First-principles data

With MACE-MPA-0 (machine-learned potential), we obtain for NbCo₂Ga in P4/mmm, tetragonal a unit cell volume of 52.60 Å³ and a number of formula units Z of 1. Calculations on LiLaGeP2 in Pmmm with SevenNet-0 (machine-learned potential) yield a unit cell volume (Z = 1) of 99.37 Å³.